Computed values

## Fm-3m ZrC(100) on Fm-3m Cu(100)
r²SCAN+rVV10 results
work of separation: 2.49 J/m2
minimum atom–atom distance between film and substrate: 2.02 Å
ΔΦ (ZrC relative to Cu): -0.469 eV

## Ba2Zn2SbAsF2 (No. 99)
r²SCAN results
F_vib including zero-point energy at 50 K: 25 meV per atom
F_vib including zero-point energy at 100 K: 20 meV per atom
F_vib including zero-point energy at 200 K: -4 meV per atom
F_vib including zero-point energy at 298 K: -39 meV per atom
F_vib including zero-point energy at 600 K: -189 meV per atom
F_vib including zero-point energy at 1000 K: -448 meV per atom

## Cu4AlGaS6 (Cm), -1.2% biaxial strain in the (001) plane
r²SCAN results
lowest q = 0 optical phonon frequency ν_opt (minus sign if imaginary): 73.15 cm⁻¹

## LaNi2 (No. 227), fixed LaRh2 cell
r²SCAN results
remark: without LO-TO splitting
ω_max(Γ): 121 cm⁻¹